crystal & symmetry & functional & density [g/cm³] & energy above competing phases [meV/atom] & cohesive energy [eV/atom] \\
\hline
LiYSe$_{2}$ & Cm & r2SCAN+rVV10 & 4.59 & 17 & 4.79 \\